DFT results

When Cs<sub>2</sub>TaAt<sub>6</sub> [I4/mmm] is calculated with r2SCAN+rVV10, the field gradient Vzz (Cs) is -1.43 ×10²¹ V/m², the field gradient's asymmetry (Cs) is 0.00, the quadrupole coupling size (Cs) is 0.118 MHz, the highest NQR line (Cs) is 0.025 MHz, the field gradient Vzz (Ta) is 21.5 ×10²¹ V/m² and the field gradient's asymmetry (Ta) is 0.00. We ran r2SCAN on HfMoC<sub>2</sub> [R3m] and found that its mean Bader charge (Hf) is 1.99 e, its mean Bader charge (Mo) is 1.37 e and its mean Bader charge (C) is -1.68 e. When BaN<sub>2</sub>F [Pmmn] is calculated with r2SCAN, the site moments (N) is 0.15 μB. When ScHf<sub>4</sub>Co<sub>5</sub> [P4/mmm] is calculated with r2SCAN, the log moment slope with log volume is 1.49 and the hydrostatic bulk modulus is 141 GPa. When Mg<sub>2</sub>Y<sub>6</sub>Ga<sub>3</sub>Si [I4mm] ((001) biaxial strain, ε = -0.8%) is calculated with PBEsol, the volume is 23.0 Å³ per atom. We ran PBEsol on a neutral Hf vacancy in HfFe5 [F-43m] (24-atom cell, Fe-rich) and found that its formation energy is 4.11 eV. We ran r2SCAN on AgGa<sub>4</sub> [Cmcm] and found that its states at the Fermi level per eV per atom of its element (Ag 4d) is 0.053, its states at the Fermi level per eV per atom of its element (Ga 4s) is 0.053 and its states at the Fermi level per eV per atom of its element (Ga 4p) is 0.28. We ran HSE06 on Cs3AgMn2Cl9 [P-3m1] and found that its sizes of the largest moments within atomic spheres (Mn) is 4.32 μB and its sizes of the largest moments within atomic spheres (Ag) is 0.17 μB. We ran r2SCAN+U+rVV10 on Fe(HF<sub>2</sub>)F<sub>2</sub> [C2/c] and found that its energy above hull is 76 meV/atom and its density is 3.47 g/cm³. We ran r2SCAN on rock-salt YO and found that its formation energy is -2.99 eV per atom. We ran r2SCAN+rVV10 on monolayer MoS2 on graphite and found that its unrelaxed work of separation is 0.337 J/m², its spacing is 3.39 Å, its work function of the contact is 4.32 eV and its change of vacuum level on adding the sheet is 0.271 eV. When Rh<sub>Zn</sub> in ZnInGaO<sub>4</sub> [R3m] (in the growth limit that most favours this defect) is calculated with r2SCAN with HSE06 band edges (remark: further charges may be stable), the formation energy with Fermi level at valence band top (charge +3) is -2.86 eV, the formation energy with Fermi level at valence band top (charge +2) is -2.03 eV, the formation energy with Fermi level at valence band top (charge +1) is -0.62 eV, the formation energy with Fermi level at valence band top (charge 0) is 2.36 eV and the formation energy with Fermi level at valence band top (charge -1) is 6.13 eV. We ran HSE06 on Cs2AgRhH6 [P-3m1] and found that its lowest optical phonon at the zone centre (negative if imaginary) is 10.70 cm⁻¹. We ran PBEsol on H<sub>i</sub><sup>0</sup> in Ti<sub>3</sub>Cr<sub>2</sub>Si<sub>3</sub> [P6<sub>3</sub>/mcm] (supercell size: 32 atoms, reference: pure elements) and found that its formation energy is -0.68 eV. When C30H18F4 [P-1] is calculated with r2SCAN+rVV10 shifted to the HSE06 gap, the calculated onset above band gap is 0.18 eV, the onset of direct absorption at 10 per μm is 2.23 eV, the direct absorption at 589 nm is 0.00 per μm and the efficiency of an ideal solar cell 0.5 μm thick by direct absorption is 9.9 %. We ran PET-OMat-S (machine-learned potential) on Ge<sub>Bi</sub> (8-fold site) in RuBi<sub>2</sub>O<sub>6</sub> [C2/m] (substitution level 1/8) and found that its substitution energy is -0.40 eV. We ran r2SCAN on V<sub>4</sub>Sn<sub>2</sub>CN [P-3m1] and found that its absorption of a small sphere in water (400 to 700 nm) is 14 μm²/μm³ and its absorption of a small sphere in water (700 to 1350 nm) is 5.4 μm²/μm³. When a film of Au(001) on TiC(001) is calculated with r2SCAN+rVV10, the work of separation is 2.15 J/m², the work of adhesion (at most twice the metal's surface energy) is 2.15 J/m², the contact angle is 57 degrees and the spacing is 2.20 Å. We ran r2SCAN with spin–orbit coupling on electrons in beta-Ga<sub>2</sub>Se<sub>3</sub> and found that its Seebeck coefficient at 300 K (doping 1e+18 per cm³) is -279 μV/K, its Seebeck coefficient at 300 K (doping 1e+19 per cm³) is -112 μV/K and its Seebeck coefficient at 300 K (doping 1e+20 per cm³) is -63 μV/K. We ran r2SCAN+rVV10 on YBiS [P4/nmm] and found that its formation energy is -1.48 eV per atom. When SnAs4Se7 [P-3m1] is calculated with r2SCAN+rVV10, the electron density of states mass is 0.26 m_e, the effective density of conduction states at 300 K is 3.4e+18 per cm³, the distance to the next conduction band is 0.24 eV, the hole mass is 0.59 m_e, the hole density of states mass is 2.7 m_e and the effective density of valence states at 300 K is 1.1e+20 per cm³. When CsAuBr₆ [P1̄] is calculated with r2SCAN+rVV10, the mean Bader charge (Cs) is 0.85 e, the mean Bader charge (Au) is 0.55 e and the mean Bader charge (Br) is -0.23 e. We ran r2SCAN on YRu2Ga2B [P4/mmm] and found that its volume is 15.6 Å³ per atom. When a CsSbF<sub>4</sub>(010) slab [Pbam] (terminated by 2 F, with half a layer of Sb and 2 F beneath) is calculated with r2SCAN, the filled surface states above valence top is 0.16 eV and the tensile surface stress averaged over directions is -0.1 N/m.